Simulation summary

r2SCAN gives Hg4SSeTe2 (P3m1) a conventional cell volume of 252.5 Å³ and a number of formula units Z of 1.
SevenNet-l3i5 (machine-learned potential) predicts that WMoN (R3m, #160) has a unit cell volume (hexagonal axes, Z = 3) of 109.7 Å³ and a volume per atom of 12.19 Å³.
LAK predicts that Cr3Sn (Pm-3n, #223) has a volume of the unit cell of 111.5 Å³, a number of atoms in the cell of 8 and a volume per atom of 13.94 Å³.
r2SCAN gives Rb3Mo10N15 (Amm2, #38) a unit cell volume of 714.6 Å³, a number of atoms in the cell of 56 and a volume per atom of 12.76 Å³.
PBE+U predicts that Sc3MnO6 (Cmc21, #36) has a cell volume (40 atoms) of 454.0 Å³.
PBEsol predicts that β-CoAl has a unit cell volume (2 atoms) of 22.61 Å³.
PET-OMat-S (machine-learned potential) gives WPt5Cu4 (P4/mmm) a cell volume V of 141.7 Å³, a number of formula units Z of 1 and a volume per atom of 14.17 Å³.
PBEsol predicts that AgSe (C2/m, #12) has a cell volume V of 164.9 Å³, a number of atoms in the cell of 8 and a volume per atom of 20.61 Å³.
PBE predicts that MnFeCo3Pt3 (Pmmm, #47) (remark: doubtful) has a cell volume V of 106.5 Å³ and a number of formula units Z of 1.
MACE-MPA-0 (machine-learned potential) predicts that Nb2MoNi (P4/mmm) has a unit cell volume (4 atoms) of 62.96 Å³.
r2SCAN predicts that ScCuGe (P63mc, #186) has a volume of the conventional unit cell of 97.74 Å³ and a number of formula units Z of 2.
MACE-MPA-0 (machine-learned potential) gives D022 WNi3 a cell volume V (8 atoms) of 96.35 Å³.
PET-OMat-S (machine-learned potential) gives Ti3Fe2Ga (P4/mmm, #123) a unit cell volume of 83.52 Å³ and a number of atoms in the cell of 6.
OFR2 predicts that Pd2CuZn (P4mm, #99) has a volume of the unit cell (4 atoms) of 53.59 Å³ and a volume per atom of 13.40 Å³.
r²SCAN+rVV10 gives ZnSiSe2 (Pnma, #62) a unit cell volume of 373.6 Å³ and a number of atoms in the cell of 16.
mBEEF predicts that RbAlBr6 (P1, #1) has a volume of the conventional unit cell of 324.6 Å³ and a number of atoms in the cell of 8.
HSE06 gives SrCaSn (F-43m, #216) a unit cell volume of 471.1 Å³ and a number of atoms in the cell of 12.
vdW-DF-cx predicts that 1T-SnSe2 has a unit cell volume of 77.03 Å³ and a number of atoms in the cell of 3.
PBE gives LuTaO4 (Cmmm, #65) a volume of the unit cell (Z = 2) of 155.4 Å³.
BEEF-vdW gives La2AsBr2 (C2/m, #12) a conventional cell volume of 345.5 Å³ and a number of formula units Z of 2.
r2SCAN gives LiMgB (P63/mmc, #194) a unit cell volume (Z = 4) of 185.6 Å³.
r2SCAN gives V5GaC2 (Immm) a unit cell volume of 181.1 Å³ and a number of formula units Z of 2.
rVV10 predicts that Ti3SiC2 (P63/mmc, #194) has a unit cell volume (Z = 2) of 146.9 Å³ and a volume per atom of 12.24 Å³.
SevenNet-0 (machine-learned potential) gives SrO2 (Cmcm, #63) a volume of the unit cell of 217.5 Å³, a number of formula units Z of 4 and a volume per atom of 18.12 Å³.